HSE06 predicts that cubic Hf$_3$N$_4$ (#220) has a min[E$_{CB2}$(k) − E$_{CB1}$(k)] for k near the CBM (HSE06, up to 5 eV) of 0.00 eV.

r2SCAN+rVV10 predicts that glassy Ta$_{0.56}$Ge$_{0.33}$Ti$_{0.11}$O$_{2.28}$ (remark: a learned potential made the glass) has a dens. of 6.043 g/cm³, a tensile modulus of 88.958 GPa, an avg. CN of cations of 5.131, a bond length (mean) of 1.890 Å and a formation energy per atom of -2.646 eV/atom.

r2SCAN+D3(BJ)-ATM predicts that tetragonal barium gold oxide BaAu$_2$O$_4$ (#88) (remark: without LO-TO splitting) has a highest optical phonon frequency at Γ of 628 cm-1.

r2SCAN predicts that Mg2RhHg2 (I4/mmm) has a Rh 4d PDOS at E$_F$ (states/eV/Rh atom) of 0.43 and a Hg 5d PDOS at E$_F$ (states/eV/Hg atom) of 0.009.

r2SCAN predicts that orthorhombic strontium thorium oxide Sr$_2$ThO$_4$ (010) (#55) has an E$_{surf}$ of 0.88 J/m2.

r2SCAN predicts that tetragonal MgPd$_2$Al$_9$ intermetallic (#141) has a Bader volume averaged over Mg sites of 8.8 Å^3, a Bader volume averaged over Pd sites of 30.6 Å^3 and a Bader volume averaged over Al sites of 14.6 Å^3.

r2SCAN predicts that monoclinic cesium lead mercury oxide Cs$_2$PbHgO$_4$ (#5) has a per-atom electron population of the occupied Hg(5d) states of 9.7, a VBM-referenced center of mass of the occupied Hg 5d partial DOS of -5.24 eV, a per-atom electron population of the occupied O(2p) states of 5.0 and a VBM-referenced center of mass of the occupied O 2p partial DOS of -1.32 eV.

r2SCAN gives tin-119 Mössbauer spectra of tetragonal Ce$_5$Sn$_3$ intermetallic (#140) an average Mössbauer isomer shift (IS) referenced to CaSnO$_3$ or SnO$_2$ of 1.85 mm/s.

r2SCAN gives trigonal scandium aluminum silicide ScAl$_2$Si$_2$ (0001) (#164) (12.3 Å film) (remark: doubtful) a near-Fermi-level density of states (DOS, window half-width ≈ 0.2 eV) of 0.416 states/eV per atom.

r2SCAN predicts that HfMnAu4 (C2/m) has a per-atom electron population of the occupied Hf(5d) states of 3.2, a barycentre of the filled part of the Hf 5d band referenced to the Fermi energy of -3.28 eV, a per-atom electron population of the occupied Mn(3d) states of 5.5, a barycentre of the filled part of the Mn 3d band referenced to the Fermi energy of -3.37 eV, a per-atom electron population of the occupied Au(5d) states of 9.6 and a barycentre of the filled part of the Au 5d band referenced to the Fermi energy of -5.07 eV.

r2SCAN+rVV10 gives CuMnSb2Se5 (Cmc21) an average Cu Bader charge of 0.40 e, an average Mn Bader charge of 1.16 e, an average Sb Bader charge of 0.97 e and an average Se Bader charge of -0.70 e.

HSE06 gives MgHg3S4 (R3m) (on the lattice of MgCd3S4) an average nearest-neighbour interatomic distance of 2.510 Å and a mean bond length between the Hg site and its 4 nearest neighbours of 2.546 Å.

r2SCAN with HSE06 band edges gives Ta$_{La}$ in monoclinic lanthanum tantalum oxide LaTa$_3$O$_9$ (#12) (in the growth that favours it most) (remark: further charges may be stable) an energy of formation for net charge +2 with the electron chemical potential at the VBM of -4.23 eV and an energy of formation for net charge +1 with the electron chemical potential at the VBM of -1.32 eV.

LDA gives trigonal zirconium molybdenum tin selenide ZrMoSnSe$_6$ (#156) a near-Fermi-level density of states (DOS, window half-width ≈ 0.2 eV) of 0.284 states/eV per atom.

mBEEF gives PdNiSn4 (P4/mmm) a ΔE$_f$ of -0.36 eV/atom.

SevenNet-0 (machine-learned potential) predicts that monoclinic magnesium vanadium oxide MgV$_3$O$_8$ (#12) has a V/N of 12.6 Å^3/atom.